Rh3SmC in Pm-3m, conduction electrons by hybrid DFT (HSE06) → (S²σ/τ)_max at room temperature 0.71 ×10¹⁰ W/(m K² s), (S²σ/τ)_max at T = 600 K 2.5 ×10¹⁰ W/(m K² s), (S²σ/τ)_max at T = 900 K 4.8 ×10¹⁰ W/(m K² s)